Sr2CdPbTe4 (space group P2/m); PBEsol; lowest zone-center optical phonon frequency (negative if imaginary) 29.99 cm^-1